{"compound": "cubic Al₃InP₄", "space_group": "P4̄3m", "method": "PBE", "energy of mixing from InP and AlP in the F-43m structure [meV/atom]": 12.83}